First-principles data

compound & space group & method & result \\
\hline
LiRhIn$_{2}$ & Fm$\bar{3}$m, cubic & DFT (r2SCAN) & unit cell volume 271.3 Å³; number of atoms in the cell 16; volume per atom 16.95 Å³ \\
LaBe$_{2}$B$_{2}$ & I4/mmm, tetragonal & DFT (r2SCAN) & unit cell volume (10 atoms) 120.6 Å³ \\
Zr2N2S & P63/mmc & DFT (PBEsol) & unit cell volume (10 atoms) 142.2 Å³ \\
ordered Si$_{0.875}$Ge$_{0.125}$ & P$\bar{4}$3m, cubic & Tersoff (force field) & unit cell volume (8 atoms) 162.7 Å³; volume per atom 20.34 Å³ \\
CdGaAlSSe$_{3}$ & P1, triclinic & HSE12 & unit cell volume 177.5 Å³; number of formula units Z 1 \\
ordered Zn$_{0.25}$Cd$_{0.25}$Hg$_{0.5}$Se$_{0.25}$Te$_{0.75}$ & Pmm2, orthorhombic & rev-vdW-DF2 & unit cell volume 258.2 Å³; number of atoms in the cell 8 \\
YbPo & Fm$\bar{3}$m, cubic & DFT (r2SCAN) & unit cell volume (Z = 4) 269.9 Å³ \\
NbAg$_{4}$ & I4/m, tetragonal & PET-OMAD-S (machine-learned potential) & unit cell volume (Z = 2) 167.2 Å³ \\
Sn$_{3}$Ge$_{5}$ & Cm, monoclinic & DFT (r2SCAN) & unit cell volume 436.0 Å³; number of formula units Z 2 \\
delafossite CuScO2 & R-3m & B3LYP & unit cell volume (hexagonal axes, 12 atoms) 157.3 Å³ \\
ordered Ba$_{0.5}$Sr$_{0.5}$SbO$_{3}$ & R3, rhombohedral & DFT (r2SCAN) & unit cell volume (hexagonal axes, 30 atoms) 445.5 Å³ \\
Mg$_{2}$GeO$_{4}$ & Fddd, orthorhombic & DFT (PBEsol) & unit cell volume 624.2 Å³; number of atoms in the cell 56; volume per atom 11.15 Å³ \\
Pb$_{2}$SSe & Pmm2, orthorhombic & DFT (PBE) & unit cell volume 115.1 Å³; number of formula units Z 1; volume per atom 28.78 Å³ \\
Na$_{3}$Cr$_{3}$TaSe$_{8}$ & R$\bar{3}$m, rhombohedral & DFT (r2SCAN) & unit cell volume (hexagonal axes, 45 atoms) 1001 Å³ \\
B2 TiNi & Pm$\bar{3}$m, cubic & PBE+D3 & unit cell volume (Z = 1) 26.18 Å³ \\
cubic BAs & - & r²SCAN+rVV10 & unit cell volume (Z = 4) 108.9 Å³ \\
Mg2Er & Fd-3m & SevenNet-l3i5 (machine-learned potential) & unit cell volume (Z = 8) 609.9 Å³ \\
CaPbMnCl6 & P-31c & r²SCAN+U+rVV10 & unit cell volume 485.6 Å³; number of formula units Z 2 \\
ZrRhPdAg & Pmmm, orthorhombic & SOGGA & unit cell volume (4 atoms) 62.88 Å³ \\
Lu$_{2}$O$_{3}$ & R$\bar{3}$c, rhombohedral & r²SCANh & unit cell volume (hexagonal axes) 407.1 Å³; number of formula units Z 6 \\
PbZnSSe & P3m1, trigonal & DFT (PBE) & unit cell volume (12 atoms) 349.0 Å³ \\
Ba$_{5}$SrO$_{6}$ & C2/m, monoclinic & DFT (r2SCAN) & unit cell volume (Z = 2) 494.2 Å³ \\
SiGe & P63/mmc & MACE-MPA-0 (machine-learned potential) & unit cell volume 73.52 Å³; number of formula units Z 2; volume per atom 18.38 Å³ \\
Y5Sn4 & Cmce & DFT (r2SCAN) & unit cell volume 1032 Å³; number of atoms in the cell 36 \\
CaCd$_{4}$Se$_{4}$Te & Cm, monoclinic & SevenNet-l3i5 (machine-learned potential) & unit cell volume 509.1 Å³; number of atoms in the cell 20; volume per atom 25.46 Å³ \\
Ti$_{3}$Si$_{5}$C$_{8}$ & P3m1, trigonal & SevenNet-l3i5 (machine-learned potential) & unit cell volume 184.3 Å³; number of atoms in the cell 16; volume per atom 11.52 Å³ \\
CaTlSbCl$_{6}$ & P312, trigonal & r²SCAN+SOC & unit cell volume (9 atoms) 293.2 Å³ \\
brucite Mg(OH)$_{2}$ & - & r²SCAN+rVV10 & unit cell volume 39.20 Å³; number of atoms in the cell 5 \\
PtAgIr$_{3}$ & R3m, rhombohedral & DFT (PBE) & unit cell volume (hexagonal axes, 15 atoms) 228.6 Å³ \\
BaPtGaPbGe & Aem2, orthorhombic & HSE12s & unit cell volume (20 atoms) 485.8 Å³ \\
Ba7Ca8GeO16 & Pmn21 & r²SCAN0 & unit cell volume 1114 Å³; number of atoms in the cell 64; volume per atom 17.40 Å³ \\
HfTiNbSn & P4mm, tetragonal & DFT (PBEsol) & unit cell volume (Z = 1) 75.83 Å³ \\